Simulation summary

## InGeBi in Cm
PET-MAD-S 1.6 (machine-learned potential) results
remark: doubtful: it relaxed to a cell whose proportions differ from the given one's by over 8%
unit-cell volume (6 atoms): 159.2 Å³